First-principles data

When hexagonal TiMg₁₄Ca (P6̄m2) is calculated with r2SCAN meta-GGA, the Ca 3d PDOS at EF (states/eV/Ca atom) is 0.89 and the Ti 3d PDOS at EF (states/eV/Ti atom) is 2.21.

When melt-quenched amorphous IGZO (In:Ga:Zn = 61:32:7) is calculated with r²SCAN+rVV10 (remark: a learned potential made the glass), the ε∞ is 4.19 and the static dielectric constant ε0 is 14.9.

When cubic Cr₂WTa (Fm3̄m) is calculated with r2SCAN meta-GGA, the λ at the reflectance dip is 740 nm and the dip reflectance is 53 %.

When tetragonal CdSr₄O₅ (I4/m) is calculated with PBE0, the formation enthalpy is -2.4 eV/atom.

We ran r2SCAN meta-GGA on monoclinic NbCa₅N₅ (Cm) and found that its atomic volume is 16 Å³ per atom.

When orthorhombic AgPrBaSe₂S (Cmcm) is calculated with r²SCAN+rVV10 (remark: 4f levels left out), the E_hull is 0.0 meV/atom and the density is 5.91 g cm⁻³.

We ran r2SCAN meta-GGA on tetragonal InZn₂LaMg (I4̄m2) and found that its N(E) within ~0.2 eV of EF is 0.513 states/eV per atom, its direction-averaged Drude plasma frequency is 4.521 eV, its in-plane Drude plasma frequency is 4.466 eV, its c-axis unscreened plasma energy is 4.628 eV, its direction-averaged ρλ is 15.85 10⁻¹⁶ Ω m² and its ρ0λ within the basal plane is 16.17 10⁻¹⁶ Ω m².

We ran r²SCAN+rVV10 on monoclinic PtAgTe₄ (C2/m) and found that its n(Te 5p) per atom summed over filled states is 4.2 and its occupied Te 5p band center relative to the Fermi level is -3.46 eV.

We ran HSE06 hybrid DFT on Zr on La's site in Ca2LaNbO6 (Pc) and found that its (+1/0) defect level above the top of the valence band is 4.31 eV and its (+1/0) defect level below the bottom of the conduction band is 0.79 eV.

We ran r2SCAN meta-GGA on orthorhombic Zr₄YbSr₂₃O₃₂ (Cmmm) and found that its magnetic moment per atom is 0.0 Bohr magnetons per atom.

When Ba2BiInO6 (Fm-3m) is calculated with r2SCAN meta-GGA, the atomic volume is 15 Å³ per atom.

We ran r²SCAN with spin–orbit coupling on hole carriers in monoclinic InTeS (P2₁/c) (remark: The undoped crystal's own electrons and holes change the coefficient by 10 μV/K or more up to 10¹⁹ per cm³ at 300 K, up to 10²⁰ at 600 K and up to 10²⁰ at 900 K, and the second set's often at heavier doping and lower temperature too. Those values hang on the gap, and on giving electrons and holes the same relaxation time. r2SCAN usually makes a gap too narrow. HSE06 gives these bands a gap of 0.46 eV) and found that its thermopower S with 1e+18 carriers/cm³ at 900 K is 23 μV K⁻¹, its thermopower S with 1e+19 carriers/cm³ at 900 K is 38 μV K⁻¹, its thermopower S with 1e+20 carriers/cm³ at 900 K is 154 μV K⁻¹ and its thermopower S with 1e+21 carriers/cm³ at 900 K is 112 μV K⁻¹.

We ran r²SCAN+rVV10 with HSE06 band edges on P63mc AlN(10-10) on P63/mmc AgAlO2(11-20) and found that its band offset VBM(AlN) − VBM(AgAlO₂) is -0.0403 eV and its band offset CBM(AlN) − CBM(AgAlO₂) is 2.73 eV.

When the (111) surface of cubic Be₁₃Np (Fm3̄c) (outermost layer 3 Be, subsurface Np and, on the other side, outermost layer 3 Be, subsurface Be) is calculated with r2SCAN meta-GGA, the average surface energy is 2.52 J/m^2 and the mean direction-averaged surface stress (tensile positive) is 1.3 N/m.

We ran r²SCAN+rVV10 shifted to the HSE06 gap on orthorhombic Ca(SCN)₂·2H₂O (Pnma) and found that its photon energy hν at the 1 per micron onset of direct absorption is 5.36 eV, its calculated absorption onset relative to the band gap is 0.16 eV, its photon energy hν at the 10 per micron onset of direct absorption is 5.67 eV, its coefficient of direct absorption for 589 nm light is 0.00 per μm and its ideal PCE at 0.5 μm absorber thickness (direct transitions only) is 0.0 %.

We ran r²SCAN+U on Li4BiMnO6 (C2) and found that its n(O 2p) per atom summed over filled states is 5.1 and its oxygen 2p band centre (filled states only, valence band top at zero) is -3.43 eV.

When In on Hf's site next to S on O's site in monoclinic HfO2 (P21/c) is calculated with HSE06 hybrid DFT (remark: In_Hf–S_O(+7) may not be converged; the host may rearrange around In_Hf(+1); the host may rearrange around S_O(+6); S_O(+6) may not be converged; a level of In_Hf–S_O may be missing), the Eb (In_Hf (q = +1) + S_O (q = +6) → (In_Hf–S_O) (q = +7), energy released on pairing) is 1.87 eV.

We ran r2SCAN meta-GGA on ThCN (C2/m) and found that its calculated Eg^dir is 2.17 eV and its calculated band gap including spin-orbit coupling is 1.56 eV.

We ran r2SCAN meta-GGA on tetragonal AlCuGeSiP₄ (I4̄) and found that its magnetic moment per atom is 0.0 Bohr magnetons per atom.

We ran r2SCAN meta-GGA on orthorhombic PtTmGe₂ (Immm) and found that its n(Tm 5d) per atom summed over filled states is 2.1, its occupied Tm 5d band center relative to the Fermi level is -3.27 eV, its n(Pt 5d) per atom summed over filled states is 8.9, its occupied Pt 5d band center relative to the Fermi level is -4.56 eV, its n(Ge 4s) per atom summed over filled states is 1.4 and its occupied Ge 4s band center relative to the Fermi level is -9.38 eV.

When orthorhombic Ga₂Pd₂Hf (Pmmn) is calculated with r2SCAN meta-GGA, the density of states at the Fermi energy including spin-orbit interaction is 0.42 per eV per atom.

When monoclinic Pm₂NdPrN₄ (P2/m) is calculated with HSE06 hybrid DFT (remark: 4f levels left out), the calculated Eg^dir is 0.58 eV.

We ran HSE06 with spin–orbit coupling on hole carriers in orthorhombic PbZrO₃ (PZO) (Imma) and found that its peak thermoelectric power factor per relaxation time at 300 K for a thermopower magnitude of 100 μV/K or more is 7.5 ×10¹⁰ W/(m K² s).

We ran RPBE on the (111) surface of cubic SnInPt (F4̄3m) and found that its energy of carbon adsorption with the revised Perdew–Burke–Ernzerhof (RPBE) functional is 4.60 eV, its DFT-RPBE CH₃ adsorption energy is 0.92 eV and its RPBE ΔΔE_ads (C − CH₃) is 3.68 eV.

We ran HSE06 hybrid DFT on rhombohedral HgCaCl₂ (R3̄m) and found that its calculated energy gap is 3.5 eV.

We ran HSE06 hybrid DFT on the (010) surface of monoclinic Ga₂MnF₆ (C2/c) (outermost layer 2 F, subsurface 2 F and 2 Ga, from the bulk band edges) and found that its valence band maximum below the vacuum level is 8.0 eV.

We ran DFT-LDA on Au2PtZn4 (R-3m) and found that its N(E) within ~0.2 eV of EF is 0.224 states/eV per atom.

When orthorhombic ZnAg₂KF₅ (Immm) is calculated with r2SCAN meta-GGA, the electric field gradient Vzz at Zn is 0.54 ×10²¹ V/m², the asymmetry parameter η of the Zn EFG tensor is 0.30, the Zn quadrupolar coupling magnitude is 1.58 MHz and the frequency of the uppermost Zn NQR line is 0.465 MHz.

When triclinic Nb₁₂Li₁₁O₃₆ (P1) is calculated with r2SCAN meta-GGA, the bulk modulus divided by modulus of rigidity is 1.69, the longitudinal wave velocity is 6.56 km s⁻¹, the transverse wave speed cT is 3.78 km s⁻¹, the mean sound speed is 4.19 km s⁻¹, the θD is 565 K and the minimum lattice thermal conductivity is 1.6 W m-1 K-1.

When hexagonal Ir₃Ni₂Gd (P6/mmm) is calculated with r2SCAN meta-GGA, the magnitude of the Gd spin magnetic moment with spin-orbit coupling is 7.01 μ_B and the total spin magnetic moment with spin-orbit coupling is 6.83 μB per formula unit.

We ran r2SCAN meta-GGA on Zn4GaAl7 (P-3m1) and found that its volume-normalized absorption cross section of a small nanosphere in water (400–700 nm) is 3.5 μm²/μm³ and its volume-normalized absorption cross section of a small nanosphere in water (700–1350 nm) is 1.0 μm²/μm³.

We ran DFT (PBEsol) on monoclinic Bi₂Ba₂O₂S₃ (C2/m) and found that its calculated min. direct gap is 1.626 eV.